{"compound": "monoclinic BaV3O8", "space_group": "P2_1/m", "method": "r2SCAN+U shifted to the HSE06 gap", "direct-transition absorption onset at α = 1 × 10⁴ cm⁻¹ [eV]": 3.07, "calculated absorption onset relative to the band gap [eV]": 0.02, "direct-transition absorption onset at α = 10 × 10⁴ cm⁻¹ [eV]": 3.30, "α_dir(589 nm) [per μm]": 0.00, "η_max of an ideal 0.5 μm thick solar cell (direct transitions only) [%]": 3.7}
{"compound": "FrCuGaF6", "space_group": "Imma", "method": "r2SCAN", "average electron effective mass [m₀]": 12.00}